Zr3N2 (R-3m) was studied in DFT-PBEsol, where its magnetic moment per formula unit equals 0.00 μB.
FeCdGe2O6 (#15) was studied in DFT-r2SCAN (remark: another spin order may be lower), where its total spin moment per formula unit equals 4.09 μB.
Au2Ta3Ti2 (#139) was studied in DFT-r2SCAN, where its net magnetic moment equals 0.00 μB per formula unit.
Within r²SCAN+rVV10, Rb2EuCuCl6 (I4/mmm) is found to have a magnetic moment per formula unit of 6.0 μB.
Within LDA+U, wolframite-type nickel tungstate (remark: not the ground state) is found to have a total spin moment of 2.00 μB/formula unit.
Within PBE+U, VLiSeO4 (#62) is found to have a net magnetic moment of 0.00 μB per formula unit.
BiMnNbO5 (P-1) was studied in r²SCAN+U, where its net moment per formula unit equals 0.00 μB.
Within r²SCAN+rVV10, HgBe3O4 (P1) is found to have a total spin moment of 0.00 μB per formula unit.